First-principles data

r2SCAN meta-GGA predicts that Zr2AlGe3 (Amm2) has an EFG V$_{zz}$ (Al) of -1.99 ×10²¹ V/m², an Al quadrupolar asymmetry parameter η$_Q$ of 0.01, a magnitude of the Al quadrupole coupling constant of 7.06 MHz and a highest NQR transition frequency for Al of 2.12 MHz.
r2SCAN meta-GGA gives orthorhombic CsPtSn$_2$ (Cmcm) an EFG V$_{zz}$ (Cs) of -8.02 ×10²¹ V/m², a Cs quadrupolar asymmetry parameter η$_Q$ of 0.78, a magnitude of the Cs quadrupole coupling constant of 0.665 MHz, a highest NQR transition frequency for Cs of 0.133 MHz, an EFG V$_{zz}$ (Sn) of -2.06 ×10²¹ V/m² and a Sn quadrupolar asymmetry parameter η$_Q$ of 0.51.
r2SCAN meta-GGA predicts that orthorhombic LaAgSn (Pnma) has an EFG V$_{zz}$ (Sn) of 5.89 ×10²¹ V/m² and a Sn quadrupolar asymmetry parameter η$_Q$ of 0.97.
r2SCAN+rVV10 gives rhombohedral Y$_8$Ge$_3$PSe$_3$ (R-3m) an EFG V$_{zz}$ (Ge) of 1.92 ×10²¹ V/m², a Ge quadrupolar asymmetry parameter η$_Q$ of 0.06, a magnitude of the Ge quadrupole coupling constant of 9.09 MHz, a highest NQR transition frequency for Ge of 1.51 MHz, an EFG V$_{zz}$ (P) of 0.72 ×10²¹ V/m² and a P quadrupolar asymmetry parameter η$_Q$ of 0.00.
r2SCAN meta-GGA predicts that tetragonal ScCo$_4$Ga$_3$ (P4/mmm) has an EFG V$_{zz}$ (Sc) of -0.13 ×10²¹ V/m², a Sc quadrupolar asymmetry parameter η$_Q$ of 0.00, a magnitude of the Sc quadrupole coupling constant of 0.703 MHz, a highest NQR transition frequency for Sc of 0.151 MHz, an EFG V$_{zz}$ (Co) of 0.73 ×10²¹ V/m² and a Co quadrupolar asymmetry parameter η$_Q$ of 0.95.
r2SCAN meta-GGA predicts that hexagonal V$_4$SiC$_2$S (P-6m2) has an EFG V$_{zz}$ (Si) of -6.14 ×10²¹ V/m², a Si quadrupolar asymmetry parameter η$_Q$ of 0.00, an EFG V$_{zz}$ (C) of 0.32 ×10²¹ V/m², a C quadrupolar asymmetry parameter η$_Q$ of 0.00, an EFG V$_{zz}$ (S) of 2.23 ×10²¹ V/m² and a S quadrupolar asymmetry parameter η$_Q$ of 0.00.
r2SCAN meta-GGA gives rhombohedral Ba$_2$MgAg$_6$Ga (R-3m) an EFG V$_{zz}$ (Ba) of -5.09 ×10²¹ V/m², a Ba quadrupolar asymmetry parameter η$_Q$ of 0.00, a magnitude of the Ba quadrupole coupling constant of 29.0 MHz, a highest NQR transition frequency for Ba of 14.5 MHz, an EFG V$_{zz}$ (Mg) of -2.21 ×10²¹ V/m² and a Mg quadrupolar asymmetry parameter η$_Q$ of 0.00.
r2SCAN meta-GGA gives Co2Rh2Ir3 (C2/m) an EFG V$_{zz}$ (Co) of -1.80 ×10²¹ V/m², a magnitude of the Co quadrupole coupling constant of 18.2 MHz, a highest NQR transition frequency for Co of 3.81 MHz, an EFG V$_{zz}$ (Rh) of -0.99 ×10²¹ V/m² and a Rh quadrupolar asymmetry parameter η$_Q$ of 0.03.
r2SCAN meta-GGA gives hexagonal Ba$_5$Al$_5$Ge (P-6m2) an EFG V$_{zz}$ (Ge) of 0.90 ×10²¹ V/m², a Ge quadrupolar asymmetry parameter η$_Q$ of 0.00, a magnitude of the Ge quadrupole coupling constant of 4.28 MHz and a highest NQR transition frequency for Ge of 0.714 MHz.
r2SCAN meta-GGA predicts that rhombohedral YZrPSe (R3m) has an EFG V$_{zz}$ (P) of 0.33 ×10²¹ V/m², a P quadrupolar asymmetry parameter η$_Q$ of 0.00, an EFG V$_{zz}$ (Se) of 1.96 ×10²¹ V/m² and a Se quadrupolar asymmetry parameter η$_Q$ of 0.00.
r2SCAN+U gives CoPO4 (P21/c) an EFG V$_{zz}$ (Co) of 14.7 ×10²¹ V/m², a Co quadrupolar asymmetry parameter η$_Q$ of 0.39, a magnitude of the Co quadrupole coupling constant of 150 MHz, a highest NQR transition frequency for Co of 31.6 MHz, an EFG V$_{zz}$ (P) of -1.25 ×10²¹ V/m² and a P quadrupolar asymmetry parameter η$_Q$ of 0.52.
r2SCAN meta-GGA gives tetragonal Sc$_5$Cu$_2$Sb (I4/mcm) an EFG V$_{zz}$ (Cu) of 3.67 ×10²¹ V/m², a Cu quadrupolar asymmetry parameter η$_Q$ of 0.05, a magnitude of the Cu quadrupole coupling constant of 19.5 MHz, a highest NQR transition frequency for Cu of 9.76 MHz, an EFG V$_{zz}$ (Sb) of -4.86 ×10²¹ V/m² and a Sb quadrupolar asymmetry parameter η$_Q$ of 0.00.
r2SCAN meta-GGA predicts that hexagonal HfOsAs (P-62m) has an EFG V$_{zz}$ (Hf) of -11.5 ×10²¹ V/m², a magnitude of the Hf quadrupole coupling constant of 935 MHz and a highest NQR transition frequency for Hf of 198 MHz.
r2SCAN meta-GGA gives orthorhombic SrSi (Cmcm) an EFG V$_{zz}$ (Si) of 2.98 ×10²¹ V/m² and a Si quadrupolar asymmetry parameter η$_Q$ of 0.90.
r2SCAN meta-GGA predicts that rhombohedral Ta$_2$W$_4$Mo (R-3m) has an EFG V$_{zz}$ (Mo) of -1.51 ×10²¹ V/m², a Mo quadrupolar asymmetry parameter η$_Q$ of 0.00, a magnitude of the Mo quadrupole coupling constant of 0.803 MHz and a highest NQR transition frequency for Mo of 0.241 MHz.
r2SCAN meta-GGA gives LiVO2(IO3)2 (P21/c) an EFG V$_{zz}$ (Li) of -0.078 ×10²¹ V/m², a Li quadrupolar asymmetry parameter η$_Q$ of 0.66, a magnitude of the Li quadrupole coupling constant of 0.076 MHz, a highest NQR transition frequency for Li of 0.040 MHz, an EFG V$_{zz}$ (V) of -4.74 ×10²¹ V/m² and a V quadrupolar asymmetry parameter η$_Q$ of 0.39.